Computed values

Q: What does HSE06+D3 give for C14H14N4O4 [#2]?
A: The conventional cell volume (36 atoms) is 339.9 Å³.

Task: estimate the r2SCAN+D4 result for Cs2HgSe2 [#12].
Answer: conventional cell volume 425.7 Å³, number of atoms in the cell 10 and volume per atom 42.57 Å³

Task: estimate the DFT-PBE result for ScFe4Si2 [P42/mnm].
Answer: conventional cell volume 177.4 Å³ and number of formula units Z 2

Q: What does DFT-r2SCAN give for RaCaScBiO6 [F-43m]?
A: The conventional cell volume is 581.4 Å³ and the number of atoms in the cell is 40.

Task: estimate the MACE-MPA-0 (machine-learned potential) result for C4Hf3V3 [#156].
Answer: conventional cell volume 132.0 Å³, number of formula units Z 1 and volume per atom 13.20 Å³

Task: estimate the DFT-PBEsol result for La3Rh2 [#148].
Answer: conventional cell volume (hexagonal axes, 45 atoms) 1140 Å³

Task: estimate the MACE-MPA-0 (machine-learned potential) result for Ga3P2Sb [P3m1].
Answer: conventional cell volume (6 atoms) 141.7 Å³ and volume per atom 23.62 Å³

Task: estimate the DFT-r2SCAN result for CsCl-type SrTe.
Answer: conventional cell volume (2 atoms) 67.96 Å³ and volume per atom 33.98 Å³